Computed values

At the DFT (r2SCAN) level, Cd1 Mg4 Pd3 [R-3m, No. 166] shows a volume of the unit cell (hexagonal axes) of 403.1 Å³, a number of atoms in the cell of 24 and a volume per atom of 16.80 Å³.
At the PET-OMAD-S+D3(BJ) (machine-learned potential) level, Al2 Ga1 In1 N4 [P-42m, No. 111] shows a volume of the unit cell of 93.12 Å³ and a number of formula units Z of 1.
According to DFT (PBEsol), Cd3 Mg1 Se4 Te2 Zn2 [Cm, No. 8] has a volume of the conventional unit cell of 667.1 Å³, a number of atoms in the cell of 24 and a volume per atom of 27.80 Å³.
At the DFT (PBEsol) level, rutile NbO2 shows a volume of the unit cell (Z = 2) of 69.96 Å³.
At the DFT (r2SCAN) level, Co1 Ge1 Sc2 Si1 [C2/m, No. 12] shows a unit-cell volume of 328.2 Å³ and a number of formula units Z of 4.
According to rigid-ion Morse (force field), O3 Sr1 Zr1 [P4/mbm, No. 127] has a unit cell volume of 141.2 Å³ and a number of formula units Z of 2.
At the rigid-ion Morse (force field) level, O4 Si1 Ti1 [F-43m, No. 216] shows a unit-cell volume (Z = 4) of 480.4 Å³ and a volume per atom of 20.02 Å³.
According to DFT (r2SCAN), K2NaFeH6 [C2/c] has a volume of the unit cell (40 atoms) of 495.6 Å³.
At the vdW-DF level, Ca2 Li1 N1 Se1 [P4/mmm, No. 123] shows a cell volume of 97.39 Å³ and a number of atoms in the cell of 5.
According to DFT (PBE), Ge11 Sn1 [P3m1, No. 156] has a unit cell volume of 298.8 Å³ and a number of atoms in the cell of 12.
According to r2SCAN+rVV10, Cu2 Si1 Te4 Zn1 [I-4, No. 82] has a volume of the conventional unit cell (Z = 2) of 419.2 Å³ and a volume per atom of 26.20 Å³.
At the r2SCANh level, As12 Cd1 Mg3 S2 Si6 Zn4 [P1, No. 1] shows a cell volume V of 623.6 Å³ and a number of formula units Z of 1.
At the r2SCAN+rVV10 level, Al1 Na1 O2 [I-42d, No. 122] shows a volume of the conventional unit cell (16 atoms) of 191.8 Å³.
According to optB88-vdW, Ag1 Bi1 O2 [R-3m, No. 166] has a conventional cell volume (hexagonal axes, 12 atoms) of 232.0 Å³.
According to DFT-LDA, Pb1 Se1 Sn1 Te1 [Pmm2, No. 25] has a unit-cell volume (Z = 2) of 230.6 Å³ and a volume per atom of 28.83 Å³.
According to r2SCAN+SOC, Ca1 Cu1 P2 Pd1 [I-4m2, No. 119] has a volume of the unit cell of 160.5 Å³ and a number of formula units Z of 2.
At the rVV10 level, Al3 B5 N5 P3 [Cm, No. 8] shows a conventional cell volume (Z = 2) of 357.4 Å³.
According to DFT (PBE), C2 Ge1 Li3 [Imm2, No. 44] has a unit-cell volume of 369.7 Å³ and a number of formula units Z of 4.
At the r2SCAN+U level, Cs2 Cu3 F10 Ni1 [P-1, No. 2] shows a cell volume V (16 atoms) of 245.1 Å³ and a volume per atom of 15.32 Å³.
At the AM05 level, Se2 Zr1 [P4_2/nmc, No. 137] shows a volume of the unit cell of 139.9 Å³ and a number of formula units Z of 2.
According to SCAN+rVV10, Na3Ta2BiO9 [P-3m1] has a unit cell volume (Z = 1) of 190.1 Å³ and a volume per atom of 12.67 Å³.
At the DFT (r2SCAN) level, C1 N1 Nb1 Ta1 [Pmn2_1, No. 31] shows a unit-cell volume (8 atoms) of 86.93 Å³.
At the MACE-MPA-0 (machine-learned potential) level, Co4 Cu1 Pd1 [Cm, No. 8] shows a unit cell volume of 143.4 Å³ and a number of formula units Z of 2.
According to hybrid DFT (HSE06), Al2 Ca1 Cu1 Ga1 [I4mm, No. 107] has a cell volume of 187.8 Å³ and a number of formula units Z of 2.
According to DFT (PBE), Al1 Co1 V1 Zr1 [F-43m, No. 216] has a volume of the conventional unit cell of 244.5 Å³ and a number of atoms in the cell of 16.
According to r2SCAN+U, Ca2 Mn2 O7 Sc1 [P1, No. 1] has a unit-cell volume of 131.2 Å³, a number of atoms in the cell of 12 and a volume per atom of 10.93 Å³.
At the r2SCAN+rVV10 level, Cl1 Ga2 H1 P2 [P2_1/m, No. 11] shows a unit cell volume (Z = 8) of 961.0 Å³.
According to SevenNet-l3i5 (machine-learned potential), ScTaO4 [I-4m2] has a unit cell volume (12 atoms) of 162.5 Å³ and a volume per atom of 13.54 Å³.
At the DFT (PBEsol) level, Cd5 Mg1 O7 Zn1 [Cm, No. 8] shows a cell volume (Z = 2) of 412.5 Å³.
At the DFT (PBEsol) level, F3 O4 P1 Sn3 [R3, No. 146] (remark: doubtful) shows a volume of the unit cell (hexagonal axes, 33 atoms) of 565.9 Å³.
At the DFT (r2SCAN) level, rhombohedral Sb shows a unit cell volume (hexagonal axes) of 189.9 Å³ and a number of atoms in the cell of 6.
At the DFT (r2SCAN) level, Ga1 In3 Pd6 Tl2 [Cmmm, No. 65] shows a unit cell volume of 423.1 Å³ and a number of formula units Z of 2.